DFT results

La2Zn3 in Fdd2 was studied in DFT (r2SCAN), where its plasma frequency ωp equals 2.40 eV, its root mean square (RMS) electron velocity on the Fermi surface equals 2.31 ×10⁵ m/s, its bulk resistivity × electron mean free path equals 20.9 ×10⁻¹⁶ Ω m², its plasma frequency along the direction where it is lowest equals 2.12 eV, its maximum plasma frequency equals 2.66 eV and its product of resistivity and electron mean free path along the most favourable axis equals 17.3 ×10⁻¹⁶ Ω m².